First-principles data

Al1 Na1 O1 S1 (Pmc2₁) by DFT (r2SCAN) -> distance to the convex hull 60 meV atom⁻¹, cohesive energy 4.75 eV/atom, calculated density 2.30 g/cm³
Au1 Cl1 O3 Se1 (P1̄), V_{O}, site multiplicity 2, Wyckoff letter i, coordinates 0.34, 0.65, 0.05 by hybrid DFT (HSE06) (remark: further charges may be stable) -> transition level ε(+2/0) measured from the VBM 0.56 eV, transition level ε(+2/0) measured down from the CBM 2.19 eV
HfSnO₄ (hafnium tin oxide) (Cmmm), holes by HSE06+SOC -> absolute Seebeck coefficient S(T = 900 K) at doping level N = 1e+18 cm⁻³ 721 μV K⁻¹, absolute Seebeck coefficient S(T = 900 K) at doping level N = 1e+19 cm⁻³ 523 μV K⁻¹, absolute Seebeck coefficient S(T = 900 K) at doping level N = 1e+20 cm⁻³ 328 μV K⁻¹, absolute Seebeck coefficient S(T = 900 K) at doping level N = 1e+21 cm⁻³ 157 μV K⁻¹
FeF2 (Pbca) by r2SCAN+U -> conduction-band density-of-states effective mass 0.54 m_e, CB effective density of states at 300 K 1e+19 cm^-3, spacing of the two lowest conduction bands in the spin channel of the CBM 0.52 eV, hole eff. mass 44 m_e, m_h* (DOS) 23 m_e, N_v at 300 K 2.8e+21 cm^-3
NiZnP2O7 (C2/m), random alloy by r2SCAN+U -> ΔE_f -2.18 eV/atom
Sr3CuZr4(AsO4)8 (P1) by DFT (PBEsol) (remark: the magnetic order is undecided) -> net spin moment 0.02 Bohr magnetons per atom
MgCdZnO₃ (magnesium cadmium zinc oxide) (Imm2) by r2SCAN+D3(BJ) -> theoretical energy gap 1.20 eV
intermetallic Au₃Ga₄Al₂ (P3̄m1) by DFT (r2SCAN) -> mean atomic volume 18.4 Å^3/atom